Compound	Space group	Functional	Remark	Result	measured
YPt₄Ge₁₂	#204	r²SCAN	-	Y 4d projected DOS at the Fermi level (states/eV per Y atom) 0.50; Pt 5d projected DOS at the Fermi level (states/eV per Pt atom) 0.15; Ge 4s projected DOS at the Fermi level (states/eV per Ge atom) 0.043; Ge 4p projected DOS at the Fermi level (states/eV per Ge atom) 0.57	-
a-Hf₂₆.₂La₁₂.₉O₃₉N₂₁.₉	-	r2SCAN+rVV10	a learned potential made the glass; this method failed its lab check; its conductivities tend to be low	AF thermal conductivity at 300 K 0.755 W m-1 K-1; thermal diffusivity coefficient at 300 K 0.334 mm²/s	-
TlPdCl6	C2/m	r2SCAN+rVV10	-	hole effective mass along [101̄] 2.0 m₀; hole eff. mass (2° from [101]) 20 m₀	-
Ca₂BiTaO₆	#38	HSE06@PBE	-	calculated lowest direct band-gap energy E_dir 4.607 eV	-
(CH₃Cl)₂(Cl₂)	#12	HSE06	-	calculated E_g^dir 4.31 eV	-
CdSe(100) (F4̄3m) on ZnTe(100) (F4̄3m), lattice match 2	-	r2SCAN+rVV10	this method missed its lab check	conduction band offset E_c(CdSe) − E_c(ZnTe) -1.52 eV	the interface of ZnTe with CdSe: conduction band offset = 1.35 eV (ZnTe's edge is the higher, film)
Sc3Se	Cmcm	r²SCAN	-	C11 145 GPa; C12 38.4 GPa; C13 51.5 GPa; C22 117 GPa; C23 43.2 GPa; C33 130 GPa	-
Mg₃NiAl₃Ge₂	#189	r²SCAN	-	real part of the dielectric function at 633 nm 11; imaginary relative permittivity (2nk) at 633 nm 37	-